Computed values

crystal, space group, method, ħω_p [eV], Fermi velocity vF (rms) [×10⁵ m/s], ρλ [×10⁻¹⁶ Ω m²], plasma frequency along the direction where it is lowest [eV], maximum Drude plasma frequency [eV], ρ0λ along the best axis [×10⁻¹⁶ Ω m²]
Fe4Co, "I4/m, #87", r²SCAN, 6.03, 5.96, 10.3, 5.82, 6.13, 9.56
Mg2Cu3Al2, "R-3m, #166", r²SCAN, 7.41, 11.5, 10.4, 6.34, 7.89, 9.21
SrIr2Sb2, "C2/m, #12", r²SCAN, 3.77, 6.17, 22.0, 3.07, 4.13, 18.0
MgPt5, "Cmmm, #65", r²SCAN, 4.76, 4.24, 10.5, 3.80, 5.20, 8.65
Ta2GaAl, Cmcm, r²SCAN, 2.91, 3.51, 22.3, 2.52, 3.46, 15.8
SrNi2In5, "Immm, #71", r²SCAN, 4.35, 7.30, 20.1, 3.85, 4.89, 16.2
Chevrel-phase SmMo6Se8, -, r²SCAN, 1.22, 1.45, 52.0, 0.86, 1.72, 26.5
ZrFe10Si2, Immm, r²SCAN, 3.37, 3.19, 15.9, 3.09, 3.53, 14.5